Calculated properties

According to DFT (r2SCAN), orthorhombic AgSn$_2$Sr (space group Cmcm, orthorhombic) has a distance to the convex hull of 5 meV/atom, an atomisation energy per atom of 3.26 eV atom⁻¹, a density of states at the Fermi level of 0.31 per eV per atom, an unenhanced Sommerfeld coefficient γ of 2.92 mJ/(mol K²), a D$_{calc}$ of 6.44 g/cm³ and a heat of formation with spin-orbit effects included of -0.460 eV atom⁻¹.
At the DFT (r2SCAN) level, orthorhombic Ag$_5$Mg$_6$ (space group Immm, orthorhombic) shows a distance to the convex hull of 40 meV/atom, an atomisation energy per atom of 2.40 eV atom⁻¹, a density of states at the Fermi level of 0.31 per eV per atom, an unenhanced Sommerfeld coefficient γ of 8.1 mJ/(mol K²) and a D$_{calc}$ of 5.38 g/cm³.
At the DFT (r2SCAN) level, MgNi2Al2 (space group P4/mbm) shows a distance to the convex hull of 81 meV/atom, an atomisation energy per atom of 4.10 eV atom⁻¹, a density of states at the Fermi level of 0.32 per eV per atom, an unenhanced Sommerfeld coefficient γ of 3.75 mJ/(mol K²) and a D$_{calc}$ of 4.83 g/cm³.
According to DFT (r2SCAN), SrSc4Cu5 (space group P4/mmm) has a distance to the convex hull of 64 meV/atom, an atomisation energy per atom of 3.91 eV atom⁻¹, a density of states at the Fermi level of 0.68 per eV per atom, an unenhanced Sommerfeld coefficient γ of 15.9 mJ/(mol K²) and a D$_{calc}$ of 5.28 g/cm³.
According to DFT (r2SCAN), monoclinic LaP$_4$ScY$_2$ (space group P2/m, monoclinic) has a distance to the convex hull of 71 meV/atom, an atomisation energy per atom of 5.46 eV atom⁻¹, a density of states at the Fermi level of 0.07 per eV per atom, an unenhanced Sommerfeld coefficient γ of 1.36 mJ/(mol K²) and a D$_{calc}$ of 4.34 g/cm³.
According to DFT (r2SCAN), Sc3Rh4 (space group R-3) has a distance to the convex hull of 24 meV/atom, an atomisation energy per atom of 5.76 eV atom⁻¹, a density of states at the Fermi level of 0.56 per eV per atom, an unenhanced Sommerfeld coefficient γ of 9.24 mJ/(mol K²) and a D$_{calc}$ of 8.09 g/cm³.
At the DFT (r2SCAN) level, monoclinic GaGeTi$_2$ (space group P2$_1$/m, monoclinic) shows a distance to the convex hull of 41 meV/atom, an atomisation energy per atom of 4.63 eV atom⁻¹, a density of states at the Fermi level of 0.49 per eV per atom, an unenhanced Sommerfeld coefficient γ of 4.64 mJ/(mol K²) and a D$_{calc}$ of 6.13 g/cm³.
According to DFT (r2SCAN), CoCuSn4 (space group P4/mmm) has a distance to the convex hull of 68 meV/atom, an atomisation energy per atom of 3.54 eV atom⁻¹, a density of states at the Fermi level of 0.31 per eV per atom, an unenhanced Sommerfeld coefficient γ of 4.38 mJ/(mol K²), a D$_{calc}$ of 8.00 g/cm³ and a heat of formation with spin-orbit effects included of 0.071 eV atom⁻¹.
According to DFT (r2SCAN), Ca2NiIr3Ge4 (space group P-4m2) has a distance to the convex hull of 69 meV/atom, an atomisation energy per atom of 5.19 eV atom⁻¹, a density of states at the Fermi level of 0.56 per eV per atom, an unenhanced Sommerfeld coefficient γ of 13.1 mJ/(mol K²), a D$_{calc}$ of 9.45 g/cm³ and a heat of formation with spin-orbit effects included of -0.613 eV atom⁻¹.
At the DFT (r2SCAN) level, triclinic O$_6$OsSr$_3$ (space group P$\bar{1}$, triclinic) shows a distance to the convex hull of 30 meV/atom, an atomisation energy per atom of 5.47 eV atom⁻¹, a density of states at the Fermi level of 0.20 per eV per atom, an unenhanced Sommerfeld coefficient γ of 4.8 mJ/(mol K²), a D$_{calc}$ of 6.19 g/cm³ and a heat of formation with spin-orbit effects included of -2.426 eV atom⁻¹.
According to DFT (r2SCAN), monoclinic AgCa$_6$In$_3$ (space group P2$_1$/m, monoclinic) has a distance to the convex hull of 35 meV/atom, an atomisation energy per atom of 2.68 eV atom⁻¹, a density of states at the Fermi level of 0.35 per eV per atom, an unenhanced Sommerfeld coefficient γ of 8.2 mJ/(mol K²) and a D$_{calc}$ of 3.90 g/cm³.
According to DFT (r2SCAN), tetragonal BaPd$_4$Sn$_2$ (space group I4/mcm, tetragonal) has a distance to the convex hull of 0.0 meV/atom, an atomisation energy per atom of 4.23 eV atom⁻¹, a density of states at the Fermi level of 0.42 per eV per atom, an unenhanced Sommerfeld coefficient γ of 6.86 mJ/(mol K²), a D$_{calc}$ of 9.07 g/cm³ and a heat of formation with spin-orbit effects included of -0.656 eV atom⁻¹.